NiO [R3m] was studied in rigid-ion Morse (force field) (remark: doubtful: it relaxed to a cell whose proportions differ from the given one's by over 8%), where its unit cell volume (hexagonal axes, Z = 9) equals 213.6 Å³ and its volume per atom equals 11.87 Å³. Ge2 Sn1 [P3m1, trigonal] was studied in GGA-PBE, where its unit cell volume equals 167.6 Å³ and its number of formula units Z equals 2. Al44 Mg1 Si14 Th1 [P2, monoclinic] was studied in r²SCAN, where its volume of the conventional unit cell (60 atoms) equals 968.4 Å³. Within GGA-PBEsol, Ba2 S1 Te1 [R3̄m, rhombohedral] is found to have a unit cell volume (hexagonal axes) of 437.1 Å³, a number of formula units Z of 3 and a volume per atom of 36.42 Å³. Al2 C5 Mo2 Ru1 [R3m, rhombohedral] was studied in r²SCAN, where its volume of the unit cell (hexagonal axes, 30 atoms) equals 299.8 Å³ and its volume per atom equals 9.992 Å³. Within r²SCAN, germanium disulfide [Ibam, orthorhombic] is found to have a conventional cell volume of 340.0 Å³ and a number of atoms in the cell of 12. Within PET-MAD-S 1.6 (machine-learned potential), Rb2Sb2STe3 [P1] is found to have a unit cell volume (8 atoms) of 327.7 Å³. Within r²SCAN, TlCaRhI6 [P312] is found to have a cell volume (9 atoms) of 370.1 Å³ and a volume per atom of 41.12 Å³. Within r²SCAN, magnesium metasilicate perovskite is found to have a unit-cell volume (Z = 4) of 162.4 Å³. Within PET-OMat-S (machine-learned potential), S4 Ti1 Zr1 [P2/c, monoclinic] is found to have a cell volume of 270.7 Å³ and a number of formula units Z of 2. LuTeH [P-6m2] was studied in HSE, where its cell volume equals 55.07 Å³ and its number of formula units Z equals 1. copper zinc germanium sulfide [Aem2, orthorhombic] was studied in GGA-PBEsol, where its unit cell volume (Z = 4) equals 583.2 Å³. Within r²SCAN, NiBe2 [P-3m1] is found to have a cell volume (Z = 1) of 25.50 Å³. Within r2SCAN+rVV10, Cl1 Po1 [C2/m, monoclinic] is found to have a unit cell volume (16 atoms) of 488.6 Å³ and a volume per atom of 30.54 Å³. Within r2SCAN+rVV10, La2Rh4NiPtB2 [I4/mmm] is found to have a cell volume (Z = 2) of 303.6 Å³. Within GGA-PBEsol, Li3CaGa2 [Cmcm] is found to have a volume of the conventional unit cell (Z = 4) of 458.2 Å³ and a volume per atom of 19.09 Å³. Al4 Ir1 Ni2 Pt1 [I4mm, tetragonal] was studied in PET-OMat-S (machine-learned potential), where its unit cell volume equals 212.8 Å³ and its number of formula units Z equals 2. Within r²SCAN, Cu4 Hf2 Si4 Y1 [Immm, orthorhombic] is found to have a cell volume of 334.4 Å³, a number of atoms in the cell of 22 and a volume per atom of 15.20 Å³. ordered ZnS₀.₂₅Se₀.₇₅ [Pm, monoclinic] was studied in Stillinger-Weber (force field), where its volume of the conventional unit cell equals 176.5 Å³, its number of atoms in the cell equals 8 and its volume per atom equals 22.07 Å³. Within r2SCAN+U, Cr1 F3 Rb1 [Cmcm, orthorhombic] is found to have a unit cell volume (20 atoms) of 341.0 Å³ and a volume per atom of 17.05 Å³. Ir1 Ru3 [Pmm2, orthorhombic] was studied in MACE-MPA-0 (machine-learned potential), where its cell volume V equals 55.97 Å³ and its number of formula units Z equals 1. Within GGA-PBEsol, Sb3 Sc2 Y1 [I4/mmm, tetragonal] is found to have a unit cell volume of 311.4 Å³ and a number of atoms in the cell of 12. Within GGA-PBEsol, B1 In4 Sb5 [R3̄m, rhombohedral] is found to have a unit-cell volume (hexagonal axes) of 747.6 Å³ and a number of formula units Z of 3. Within MACE-MPA-0 (machine-learned potential), Cu1 In3 Nd1 [I4mm, tetragonal] is found to have a unit cell volume (Z = 2) of 238.6 Å³.